With r²SCAN, we obtain for ZnAlBS4 in #82 (at 600 K) a 50% thermal conductivity accumulation frequency of 48 cm⁻¹ and a 90% thermal conductivity accumulation frequency of 95 cm⁻¹.
With r²SCAN, we obtain for PdGeS in #29 (at 600 K) a 50% thermal conductivity accumulation frequency of 66 cm⁻¹ and a 90% thermal conductivity accumulation frequency of 116 cm⁻¹.
With r²SCAN, we obtain for LaPtO3 in Pbcm (at 300 K) a 50% thermal conductivity accumulation frequency of 51 cm⁻¹ and a 90% thermal conductivity accumulation frequency of 156 cm⁻¹.
Calculations on strontium orthogermanate (Sr2GeO4) in #14 (at 300 K) with r²SCAN yield a 50% thermal conductivity accumulation frequency of 53 cm⁻¹ and a 90% thermal conductivity accumulation frequency of 172 cm⁻¹.
With r²SCAN, we obtain for Li4Ca3Si2N6 in #12 (at 600 K) a 50% thermal conductivity accumulation frequency of 120 cm⁻¹ and a 90% thermal conductivity accumulation frequency of 535 cm⁻¹.
With r²SCAN+rVV10, we obtain for CuAsO4 in #12 (at 300 K) a 50% thermal conductivity accumulation frequency of 119 cm⁻¹ and a 90% thermal conductivity accumulation frequency of 286 cm⁻¹.
With r²SCAN+U, we obtain for BaNi2(AsO4)2 in #148 (at 300 K) a 50% thermal conductivity accumulation frequency of 56 cm⁻¹ and a 90% thermal conductivity accumulation frequency of 190 cm⁻¹.
Calculations on calcium aluminum arsenide (Ca3AlAs3) in #62 (at 600 K) with r²SCAN yield a 50% thermal conductivity accumulation frequency of 56 cm⁻¹ and a 90% thermal conductivity accumulation frequency of 134 cm⁻¹.
With r²SCAN, we obtain for ZnP2S6 in #15 (at 600 K) a 50% thermal conductivity accumulation frequency of 38 cm⁻¹ and a 90% thermal conductivity accumulation frequency of 132 cm⁻¹.
With r²SCAN, we obtain for gallium tin oxide (Ga4SnO8) in #12 (at 600 K) a 50% thermal conductivity accumulation frequency of 77 cm⁻¹ and a 90% thermal conductivity accumulation frequency of 220 cm⁻¹.
With r²SCAN, we obtain for zinc selenate (ZnSeO4) in #63 (at 300 K) a 50% thermal conductivity accumulation frequency of 65 cm⁻¹ and a 90% thermal conductivity accumulation frequency of 205 cm⁻¹.
With r²SCAN, we obtain for neodymium copper oxide (Nd2Cu2O5) in #55 (at 300 K) a 50% thermal conductivity accumulation frequency of 63 cm⁻¹ and a 90% thermal conductivity accumulation frequency of 290 cm⁻¹.
With r²SCAN+rVV10, we obtain for MnPS3 in R-3 (at 300 K) a 50% thermal conductivity accumulation frequency of 47 cm⁻¹ and a 90% thermal conductivity accumulation frequency of 104 cm⁻¹.
Calculations on M-fergusonite thulium niobate (at 300 K) with r²SCAN yield a 50% thermal conductivity accumulation frequency of 68 cm⁻¹ and a 90% thermal conductivity accumulation frequency of 297 cm⁻¹.
Calculations on LaYO2(O2) in #8 (at 300 K) with r²SCAN yield a 50% thermal conductivity accumulation frequency of 72 cm⁻¹ and a 90% thermal conductivity accumulation frequency of 168 cm⁻¹.
With r²SCAN+rVV10, we obtain for barium strontium arsenide (BaSr2As4) in #43 (at 600 K) a 50% thermal conductivity accumulation frequency of 32 cm⁻¹ and a 90% thermal conductivity accumulation frequency of 76 cm⁻¹.
Calculations on silver zinc indium sulfide (Ag2ZnIn2S5) in #8 (at 300 K) with r²SCAN yield a 50% thermal conductivity accumulation frequency of 31 cm⁻¹ and a 90% thermal conductivity accumulation frequency of 107 cm⁻¹.
With r²SCAN, we obtain for MgPtTeO6 in #163 (at 300 K) a 50% thermal conductivity accumulation frequency of 94 cm⁻¹ and a 90% thermal conductivity accumulation frequency of 170 cm⁻¹.
With r²SCAN, we obtain for magnesium titanium oxide (Mg6TiO8) in #225 (at 300 K) a 50% thermal conductivity accumulation frequency of 112 cm⁻¹ and a 90% thermal conductivity accumulation frequency of 288 cm⁻¹.
With r²SCAN, we obtain for EuMoO4F in #14 (at 300 K) a 50% thermal conductivity accumulation frequency of 43 cm⁻¹ and a 90% thermal conductivity accumulation frequency of 217 cm⁻¹.
Calculations on MgZrPd2Sb2 in I-42d (at 300 K) with r²SCAN yield a 50% thermal conductivity accumulation frequency of 47 cm⁻¹ and a 90% thermal conductivity accumulation frequency of 102 cm⁻¹.
Calculations on magnesium scandium chromium selenide (Mg2ScCr3Se8) in #166 (at 600 K) with r²SCAN yield a 50% thermal conductivity accumulation frequency of 42 cm⁻¹ and a 90% thermal conductivity accumulation frequency of 99 cm⁻¹.
With r²SCAN, we obtain for AuGeP in #5 (at 300 K) a 50% thermal conductivity accumulation frequency of 48 cm⁻¹ and a 90% thermal conductivity accumulation frequency of 82 cm⁻¹.
Calculations on AsSBr in #14 (at 600 K) with r²SCAN+rVV10 yield a 50% thermal conductivity accumulation frequency of 32 cm⁻¹ and a 90% thermal conductivity accumulation frequency of 94 cm⁻¹.